Computed values

| compound | space group | case | method | Seebeck coefficient at 600 K and a carrier concentration of 1e+18 cm⁻³ [μV/K] | Seebeck coefficient at 600 K and a carrier concentration of 1e+19 cm⁻³ [μV/K] | Seebeck coefficient at 600 K and a carrier concentration of 1e+20 cm⁻³ [μV/K] | Seebeck coefficient at 600 K and a carrier concentration of 1e+21 cm⁻³ [μV/K] |
|---|---|---|---|---|---|---|---|
| half-Heusler TbNiSb | F-43m | electrons | DFT-HSE06 | -134 | -438 | -264 | -91 |